Calculations on InIrTi (space group C2/m) with DFT (r2SCAN) (remark: elastically unstable) yield a stiffness matrix element C11 of 178 GPa, a stiffness matrix element C12 of 76.8 GPa, a stiffness matrix element C13 of 95.6 GPa, a stiffness matrix element C22 of 188 GPa, a stiffness matrix element C23 of 94.1 GPa and a stiffness matrix element C33 of 182 GPa.

Calculations on Mn3NiIr12 (space group P4/mmm) with DFT (r2SCAN) yield a stiffness matrix element C11 of 454 GPa, a stiffness matrix element C12 of 218 GPa, a stiffness matrix element C13 of 208 GPa, a stiffness matrix element C33 of 455 GPa, a stiffness matrix element C44 of 209 GPa and a stiffness matrix element C66 of 216 GPa.

With DFT (r2SCAN), we obtain for Ga2Mg6Sr (space group P4/mmm) a stiffness matrix element C11 of 73.4 GPa, a stiffness matrix element C12 of 19.9 GPa, a stiffness matrix element C13 of 34.3 GPa, a stiffness matrix element C33 of 54.6 GPa, a stiffness matrix element C44 of 37.1 GPa and a stiffness matrix element C66 of 32.6 GPa.

With DFT (r2SCAN), we obtain for Sr2Mn2CuAs2O2 (space group I-4m2) a stiffness matrix element C11 of 174 GPa, a stiffness matrix element C12 of 63.0 GPa, a stiffness matrix element C13 of 43.8 GPa, a stiffness matrix element C33 of 98.8 GPa, a stiffness matrix element C44 of 59.8 GPa and a stiffness matrix element C66 of 70.9 GPa.

Calculations on InRu4Hf3 (space group R-3m) with DFT (r2SCAN) yield a stiffness matrix element C11 of 331 GPa, a stiffness matrix element C12 of 136 GPa, a stiffness matrix element C13 of 147 GPa, a stiffness matrix element C33 of 323 GPa, a stiffness matrix element C44 of 104 GPa and a stiffness matrix element C14 of 10.1 GPa.

With DFT (r2SCAN), we obtain for RhZnY2O6 (space group P21/c) a stiffness matrix element C44 of 94.3 GPa, a stiffness matrix element C55 of 58.9 GPa, a stiffness matrix element C66 of 70.5 GPa, a stiffness matrix element C15 of 0.0 GPa, a stiffness matrix element C25 of 2.9 GPa and a stiffness matrix element C35 of -8.3 GPa.

With DFT (r2SCAN), we obtain for BiAgF4 (space group P4/mmm) a stiffness matrix element C11 of 142 GPa, a stiffness matrix element C12 of 69.4 GPa, a stiffness matrix element C13 of 53.7 GPa, a stiffness matrix element C33 of 105 GPa, a stiffness matrix element C44 of 17.5 GPa and a stiffness matrix element C66 of 34.0 GPa.

Calculations on C6H5BrN2 (space group P21/c) with r2SCAN+rVV10 yield a stiffness matrix element C46 of 3.0 GPa.

Calculations on ZnY5 (space group C2/m) with DFT (r2SCAN) yield a stiffness matrix element C44 of 33.9 GPa, a stiffness matrix element C55 of 24.4 GPa, a stiffness matrix element C66 of 31.4 GPa, a stiffness matrix element C15 of -4.8 GPa, a stiffness matrix element C25 of -3.3 GPa and a stiffness matrix element C35 of 8.3 GPa.

With DFT (r2SCAN), we obtain for MgCoRh2 (space group P4/mmm) a stiffness matrix element C11 of 250 GPa, a stiffness matrix element C12 of 131 GPa, a stiffness matrix element C13 of 115 GPa, a stiffness matrix element C33 of 217 GPa, a stiffness matrix element C44 of 103 GPa and a stiffness matrix element C66 of 104 GPa.

With DFT (r2SCAN), we obtain for Al2PtCa (space group Cmcm) a stiffness matrix element C11 of 172 GPa, a stiffness matrix element C12 of 35.4 GPa, a stiffness matrix element C13 of 72.2 GPa, a stiffness matrix element C22 of 86.7 GPa, a stiffness matrix element C23 of 27.8 GPa and a stiffness matrix element C33 of 133 GPa.

Calculations on Zr7P4 (space group C2/m) with DFT (r2SCAN) yield a stiffness matrix element C46 of 4.9 GPa.

Calculations on MgHfCoRh (space group F-43m) with DFT (r2SCAN) yield a stiffness matrix element C11 of 208 GPa, a stiffness matrix element C12 of 103 GPa and a stiffness matrix element C44 of 75.0 GPa.

Calculations on InZn3AgS5 (space group P1) with DFT (r2SCAN) yield a stiffness matrix element C45 of 0.0 GPa, a stiffness matrix element C46 of 0.0 GPa and a stiffness matrix element C56 of 0.0 GPa.

Calculations on bismuth(III) selenide (Bi2Se3) (space group C2/m) with r2SCAN+rVV10 (remark: elastically unstable) yield a stiffness matrix element C11 of 50.0 GPa, a stiffness matrix element C12 of 13.0 GPa, a stiffness matrix element C13 of 14.7 GPa, a stiffness matrix element C22 of 87.1 GPa, a stiffness matrix element C23 of 18.3 GPa and a stiffness matrix element C33 of 26.7 GPa.

Calculations on AgLaSrGe (space group F-43m) with DFT (r2SCAN) yield a stiffness matrix element C11 of 87.7 GPa, a stiffness matrix element C12 of 31.8 GPa and a stiffness matrix element C44 of 25.1 GPa.

Calculations on BaP4Te2 (space group Pnma) with r2SCAN+rVV10 yield a stiffness matrix element C44 of 19.1 GPa, a stiffness matrix element C55 of 11.3 GPa and a stiffness matrix element C66 of 23.8 GPa.

Calculations on Zr5As2Te4 (space group R-3m) with r2SCAN+rVV10 yield a stiffness matrix element C11 of 123 GPa, a stiffness matrix element C12 of 40.3 GPa, a stiffness matrix element C13 of 35.3 GPa, a stiffness matrix element C33 of 81.9 GPa, a stiffness matrix element C44 of 30.1 GPa and a stiffness matrix element C14 of 8.2 GPa.

Calculations on CuNiSrGe2 (space group I-4m2) with DFT (r2SCAN) yield a stiffness matrix element C11 of 164 GPa, a stiffness matrix element C12 of 37.9 GPa, a stiffness matrix element C13 of 56.3 GPa, a stiffness matrix element C33 of 107 GPa, a stiffness matrix element C44 of 40.0 GPa and a stiffness matrix element C66 of 33.5 GPa.

Calculations on Sr3RhO6 (space group C2/m) with DFT (r2SCAN) yield a stiffness matrix element C44 of 47.9 GPa, a stiffness matrix element C55 of 56.5 GPa, a stiffness matrix element C66 of 1.8 GPa, a stiffness matrix element C15 of 9.0 GPa, a stiffness matrix element C25 of -14.7 GPa and a stiffness matrix element C35 of -22.0 GPa.

Calculations on Ca2PdZn2 (space group Immm) with DFT (r2SCAN) yield a stiffness matrix element C44 of 17.2 GPa, a stiffness matrix element C55 of 15.6 GPa and a stiffness matrix element C66 of 41.0 GPa.

With r2SCAN+rVV10, we obtain for Li4MnSn2Se7 (space group Cc) a stiffness matrix element C44 of 11.4 GPa, a stiffness matrix element C55 of 17.9 GPa, a stiffness matrix element C66 of 12.1 GPa, a stiffness matrix element C15 of 2.3 GPa, a stiffness matrix element C25 of -1.5 GPa and a stiffness matrix element C35 of 0.1 GPa.

Calculations on MnAlSi (space group P4/nmm) with DFT (r2SCAN) yield a stiffness matrix element C11 of 216 GPa, a stiffness matrix element C12 of 109 GPa, a stiffness matrix element C13 of 67.0 GPa, a stiffness matrix element C33 of 295 GPa, a stiffness matrix element C44 of 71.1 GPa and a stiffness matrix element C66 of 124 GPa.

With DFT (r2SCAN), we obtain for Al4MgS7 (space group Pmn21) a stiffness matrix element C44 of 10.5 GPa, a stiffness matrix element C55 of 19.0 GPa and a stiffness matrix element C66 of 19.3 GPa.

Calculations on Sr3AlN3 (space group P21/c) with DFT (r2SCAN) yield a stiffness matrix element C11 of 136 GPa, a stiffness matrix element C12 of 54.3 GPa, a stiffness matrix element C13 of 72.4 GPa, a stiffness matrix element C22 of 135 GPa, a stiffness matrix element C23 of 53.3 GPa and a stiffness matrix element C33 of 149 GPa.

With DFT (r2SCAN), we obtain for IrCaN (space group P42/mmc) a stiffness matrix element C11 of 459 GPa, a stiffness matrix element C12 of 58.9 GPa, a stiffness matrix element C13 of 60.8 GPa, a stiffness matrix element C33 of 91.5 GPa, a stiffness matrix element C44 of 35.4 GPa and a stiffness matrix element C66 of 28.8 GPa.

Calculations on Cd(H2PO2)2 (space group C2/c) with r2SCAN+rVV10 yield a stiffness matrix element C44 of 13.2 GPa, a stiffness matrix element C55 of 10.8 GPa, a stiffness matrix element C66 of 5.2 GPa, a stiffness matrix element C15 of 4.1 GPa, a stiffness matrix element C25 of 0.3 GPa and a stiffness matrix element C35 of -0.7 GPa.

Calculations on LaAg7Zn5 (space group Imm2) with DFT (r2SCAN) yield a stiffness matrix element C44 of 20.4 GPa, a stiffness matrix element C55 of 18.0 GPa and a stiffness matrix element C66 of 14.1 GPa.

With DFT (r2SCAN), we obtain for InZnMg6Ba2 (space group R-3m) a stiffness matrix element C11 of 54.8 GPa, a stiffness matrix element C12 of 17.0 GPa, a stiffness matrix element C13 of 19.5 GPa, a stiffness matrix element C33 of 50.9 GPa, a stiffness matrix element C44 of 25.5 GPa and a stiffness matrix element C14 of -4.6 GPa.

With DFT (r2SCAN), we obtain for Zn2Cu6Ge (space group P-1) a stiffness matrix element C44 of 35.1 GPa, a stiffness matrix element C55 of 31.5 GPa, a stiffness matrix element C66 of 52.0 GPa, a stiffness matrix element C14 of -0.2 GPa, a stiffness matrix element C15 of -30.7 GPa and a stiffness matrix element C16 of -2.1 GPa.

Calculations on C14H9Cl2N (space group P-1) with r2SCAN+rVV10 yield a stiffness matrix element C24 of 0.0 GPa, a stiffness matrix element C25 of -2.1 GPa, a stiffness matrix element C26 of 1.9 GPa, a stiffness matrix element C34 of 3.1 GPa, a stiffness matrix element C35 of 2.6 GPa and a stiffness matrix element C36 of 1.0 GPa.

Calculations on CuDy2RbSe4 (space group Cmcm) with r2SCAN+rVV10 yield a stiffness matrix element C44 of 21.6 GPa, a stiffness matrix element C55 of 28.7 GPa and a stiffness matrix element C66 of 43.7 GPa.